r2SCAN gives YNi4Sn (F-43m) an absorption of a small sphere in water (400 to 700 nm) of 14 μm²/μm³ and an absorption of a small sphere in water (700 to 1350 nm) of 6.0 μm²/μm³.

r2SCAN gives Hf₃Rh₂Sn₃ (No. 189) an absorption of a small sphere in water (400 to 700 nm) of 12 μm²/μm³ and an absorption of a small sphere in water (700 to 1350 nm) of 4.0 μm²/μm³.

r2SCAN gives TaNb₂C₂ (No. 71) an absorption of a small sphere in water (400 to 700 nm) of 12 μm²/μm³ and an absorption of a small sphere in water (700 to 1350 nm) of 4.9 μm²/μm³.

r2SCAN+rVV10 gives Cs₂CaYbP₂ (No. 115) an absorption of a small sphere in water (400 to 700 nm) of 3.4 μm²/μm³ and an absorption of a small sphere in water (700 to 1350 nm) of 3.2 μm²/μm³.

r2SCAN predicts that MgPd₄Sn (No. 12) has an absorption of a small sphere in water (400 to 700 nm) of 26 μm²/μm³ and an absorption of a small sphere in water (700 to 1350 nm) of 5.0 μm²/μm³.

r2SCAN predicts that Sc2ZrAu6 (C2/m) has an absorption of a small sphere in water (400 to 700 nm) of 16 μm²/μm³ and an absorption of a small sphere in water (700 to 1350 nm) of 6.2 μm²/μm³.

r2SCAN predicts that U2ScB6C3 (P6/mmm) has an absorption of a small sphere in water (400 to 700 nm) of 17 μm²/μm³ and an absorption of a small sphere in water (700 to 1350 nm) of 5.9 μm²/μm³.

r2SCAN predicts that CaZn₆Ge₂ (No. 123) has an absorption of a small sphere in water (400 to 700 nm) of 8.5 μm²/μm³ and an absorption of a small sphere in water (700 to 1350 nm) of 4.8 μm²/μm³.

r2SCAN gives VCuGe2 (P4/nmm) an absorption of a small sphere in water (400 to 700 nm) of 9.6 μm²/μm³ and an absorption of a small sphere in water (700 to 1350 nm) of 2.5 μm²/μm³.

r2SCAN gives YZrFe₄ (No. 216) an absorption of a small sphere in water (400 to 700 nm) of 14 μm²/μm³ and an absorption of a small sphere in water (700 to 1350 nm) of 3.7 μm²/μm³.

r2SCAN predicts that ordered Hf₀.₅Ti₀.₅W₂ (No. 216) has an absorption of a small sphere in water (400 to 700 nm) of 9.8 μm²/μm³ and an absorption of a small sphere in water (700 to 1350 nm) of 3.1 μm²/μm³.

r2SCAN gives Nb₂CrRh (No. 123) an absorption of a small sphere in water (400 to 700 nm) of 9.6 μm²/μm³ and an absorption of a small sphere in water (700 to 1350 nm) of 3.1 μm²/μm³.

r2SCAN gives TbNi₂Si₂ (No. 139) an absorption of a small sphere in water (400 to 700 nm) of 22 μm²/μm³ and an absorption of a small sphere in water (700 to 1350 nm) of 7.3 μm²/μm³.

r2SCAN gives LaY₄Cu₅ (No. 123) an absorption of a small sphere in water (400 to 700 nm) of 27 μm²/μm³ and an absorption of a small sphere in water (700 to 1350 nm) of 6.8 μm²/μm³.

r2SCAN gives Fe₃Zn (No. 65) an absorption of a small sphere in water (400 to 700 nm) of 15 μm²/μm³ and an absorption of a small sphere in water (700 to 1350 nm) of 4.3 μm²/μm³.

r2SCAN gives SrIrIn2Ga2 (Pmma) an absorption of a small sphere in water (400 to 700 nm) of 12 μm²/μm³ and an absorption of a small sphere in water (700 to 1350 nm) of 3.9 μm²/μm³.

r2SCAN gives ditungsten trinitride (W₂N₃) (No. 8) an absorption of a small sphere in water (400 to 700 nm) of 7.3 μm²/μm³ and an absorption of a small sphere in water (700 to 1350 nm) of 1.7 μm²/μm³.

r2SCAN gives HfNi₉Ge₂ (No. 123) an absorption of a small sphere in water (400 to 700 nm) of 15 μm²/μm³ and an absorption of a small sphere in water (700 to 1350 nm) of 2.7 μm²/μm³.

r2SCAN gives LaRhGeF (No. 129) an absorption of a small sphere in water (400 to 700 nm) of 17 μm²/μm³ and an absorption of a small sphere in water (700 to 1350 nm) of 4.8 μm²/μm³.

r2SCAN gives YNi₂Al₁₀ (No. 63) an absorption of a small sphere in water (400 to 700 nm) of 10 μm²/μm³ and an absorption of a small sphere in water (700 to 1350 nm) of 2.9 μm²/μm³.

r2SCAN predicts that V₃CrIr₄ (No. 65) has an absorption of a small sphere in water (400 to 700 nm) of 7.2 μm²/μm³ and an absorption of a small sphere in water (700 to 1350 nm) of 3.1 μm²/μm³.

r2SCAN predicts that La3Ni4Sb4 (Immm) has an absorption of a small sphere in water (400 to 700 nm) of 17 μm²/μm³ and an absorption of a small sphere in water (700 to 1350 nm) of 6.2 μm²/μm³.

r2SCAN gives NbRh₂Ir (No. 123) an absorption of a small sphere in water (400 to 700 nm) of 5.7 μm²/μm³ and an absorption of a small sphere in water (700 to 1350 nm) of 2.7 μm²/μm³.

r2SCAN predicts that BaSrSn₃ (No. 63) has an absorption of a small sphere in water (400 to 700 nm) of 14 μm²/μm³ and an absorption of a small sphere in water (700 to 1350 nm) of 7.4 μm²/μm³.